Calculated properties

ordered CdS0.75Se0.25 [P3m1], pressure: 8 GPa
functional: GGA-PBE
lowest optical phonon at the zone centre (negative if imaginary): 15.47 cm⁻¹

MgZnTe2 [P3m1]
functional: GGA-PBEsol
hole mass (harmonic mean over directions): 0.288 m_e
shear modulus (Hill average): 15.46 GPa
Young's modulus (Hill average): 41.31 GPa
elastic constant C11: 63.63 GPa
elastic constant C12: 31.91 GPa